DFT results

formula & symmetry & system & method & remark & result \\
\hline
K4SnO4 & P-1 & Sn on K's site, site 2i at 0.22 0.46 0.12 & r²SCAN with HSE06 band edges & further charges may be stable & emission width at 300 K (electron capture at charge +3) 0.59 eV \\
ZnTa$_{2}$O$_{6}$ & P4$_{2}$/mnm & cobalt substitutional on zinc & r²SCAN with HSE06 band edges & further charges may be stable & emission width at 300 K (electron capture at charge +1) 0.55 eV \\
Ba$_{3}$SrSb$_{2}$O$_{9}$ & P-1 & oxygen vacancy defect, crystallographic site 2i, (x, y, z) = (0.05, 0.56, 0.23) & r²SCAN with HSE06 band edges & further charges may be stable & emission width at 300 K (electron capture at charge +1) 0.73 eV \\
cristobalite-type BAsO$_{4}$ & - & oxygen vacancy defect & r²SCAN with HSE06 band edges & further charges may be stable & emission width at 300 K (electron capture at charge +1) 0.79 eV \\
Al7BN8 & Cm & Cr on Al's site, site 4b at 0.34 0.24 0.17 & HSE06 & - & emission width at 300 K (electron capture at charge +1) 0.73 eV \\
ScTaO$_{4}$ & Pnc2 & scandium vacancy defect & r²SCAN with HSE06 band edges & further charges may be stable & emission width at 300 K (electron capture at charge 0) 0.83 eV \\
NbSeCl3 & P2/c & Cl vacancy, site 4g at 0.36 0.29 0.07 & r²SCAN+rVV10 with HSE06 band edges & - & emission width at 300 K (electron capture at charge +1) 0.28 eV \\
BeSnAsP & I212121 & O on As's site & r²SCAN with HSE06 band edges & - & emission width at 300 K (electron capture at charge 0) 0.35 eV \\
Zn$_{2}$MoO$_{4}$(TeO$_{3}$) & P2$_{1}$ & nitrogen substitutional on oxygen, 2a (0.5, 0.11, 0.73) & r²SCAN with HSE06 band edges & - & emission width at 300 K (electron capture at charge 0) 0.66 eV \\
Ga$_{4}$TiO$_{8}$ & C2/m & native gallium interstitial & r²SCAN with HSE06 band edges & further charges may be stable & emission width at 300 K (hole capture at charge +1) 0.66 eV \\
Sr$_{3}$Al$_{2}$As$_{4}$ & C2/c & chromium substitutional on aluminum & r²SCAN+rVV10 with HSE06 band edges & further charges may be stable & emission width at 300 K (electron capture at charge 0) 0.29 eV \\
Ga$_{2}$SiS & I-42d & manganese substitutional on gallium & r²SCAN with HSE06 band edges & further charges may be stable & emission width at 300 K (hole capture at charge -1) 0.21 eV \\
ZrO$_{2}$ & Pca2$_{1}$ & cerium substitutional on zirconium & r²SCAN with HSE06 band edges & further charges may be stable & emission width at 300 K (hole capture at charge -1) 0.64 eV \\
CaGeO3 perovskite & Pnma & Li on Ca's site & r²SCAN with HSE06 band edges & - & emission width at 300 K (electron capture at charge 0) 0.65 eV \\
beta-SiC & - & magnesium substitutional on silicon & HSE06 & - & emission width at 300 K (electron capture at charge -1) 0.43 eV \\
Bi$_{2}$O$_{2}$(SO$_{4}$) & C2/c & nitrogen substitutional on oxygen, crystallographic site 8f, atomic coordinates (0.09, 0.36, 0.78) & r²SCAN with HSE06 band edges & further charges may be stable & emission width at 300 K (electron capture at charge 0) 0.72 eV \\